First-principles data

Compound; Space group; Case; Functional; Remark; Result
tetragonal Al4AgCu3Ca2; P-4m2; -; DFT-r2SCAN; -; "Bader volume averaged over Ca sites 14.1 Å3; Bader volume averaged over Cu sites 25.3 Å3; Bader volume averaged over Ag sites 26.7 Å3; Bader volume averaged over Al sites 13.3 Å3"
monoclinic PaMgSrN3; P2_1/m; -; DFT-r2SCAN; -; "Bader volume averaged over Sr sites 18.3 Å3; Bader volume averaged over Mg sites 6.2 Å3; Bader volume averaged over Pa sites 17.1 Å3; Bader volume averaged over N sites 19.8 Å3"
zirconium nickel stannide half-Heusler; -; -; PBE0; -; "elastic stiffness constant C33 262 GPa; elastic stiffness constant C44 77.5 GPa; elastic stiffness constant C66 77.5 GPa"
La2RhPd3P4; P-4m2; -; DFT-r2SCAN; -; product of resistivity and electron mean free path along the least favourable axis 51.8 ×10⁻¹⁶ Ω m²
tetragonal RuZrBa2O6; I4/mmm; F incorporated on the O sublattice (F_O), 1 in 18; DFT-HSE06; -; substitutional energy -1.27 eV
tetragonal B5N2P2As; I-4m2; at 7.5 GPa; DFT-r2SCAN; -; volume 9.3 Å³ per atom
Ta(110) on Pd-ended PdCoO2(0001) (delafossite structure); -; -; r²SCAN+rVV10; this method failed its lab check; "ideal work of separation (W_sep) 6.33 J/m²; work of adhesion (capped at twice the metal surface energy) 5.72 J/m²; Young's contact angle 0 degrees"
AuSbAs2; C2/m; -; DFT-r2SCAN; -; "principal EFG component Vzz at the Sb site -13.4 ×10²¹ V/m²; EFG asymmetry (Sb) 0.27; absolute value of the nuclear quadrupole coupling constant of antimony 175 MHz; highest pure quadrupole resonance frequency of antimony 51.9 MHz; principal EFG component Vzz at the As site 6.04 ×10²¹ V/m²; EFG asymmetry (As) 0.57"
monoclinic PbMgBr4; P2/m; nanosheet, 1 layer; HSE06+BSE; -; "electron–hole binding energy of the lowest direct excitonic state 1.577 eV; lowest bright exciton energy 3.021 eV"
orthorhombic Ni5MgP2; Immm; -; DFT-r2SCAN; -; "single-crystal elastic constant C11 211 GPa; single-crystal elastic constant C12 115 GPa; single-crystal elastic constant C13 128 GPa; single-crystal elastic constant C22 353 GPa; single-crystal elastic constant C23 126 GPa; single-crystal elastic constant C33 212 GPa"
monoclinic Cr2InFeO8; C2/m; -; r²SCAN+U; -; "avg. Bader charge (Fe) 1.91 e; avg. Bader charge (In) 2.05 e; avg. Bader charge (Cr) 2.13 e; avg. Bader charge (O) -1.03 e"
monoclinic In3PS3; Cm; -; r²SCAN+SOC; -; computed E_gap 0.97 eV
tetragonal CClSb; I4mm; at 1.5 GPa; HSE06+D3; -; volume 31.5 Å³ per atom
CuAlTiS4; Imma; at 300 K; DFT-r2SCAN; -; "intragrain lattice thermal conductivity along a for a grain size of 100 nm 3.0 W/mK; b-axis lattice thermal conductivity of a single 100 nm grain 2.6 W/mK; lattice thermal conductivity along the c axis within a single 100 nm grain 2.2 W/mK"
tetragonal KH4F5; I4_1/a; -; GW (G0W0 from r²SCAN); -; "computed smallest direct gap 13.34 eV; quasiparticle renormalization factor Z at the VBM 0.84; Z_CBM 0.92"
CoMgIn3; Pm-3m; -; PET-OMat-S (machine-learned potential); -; volume 24.8 Å³ per atom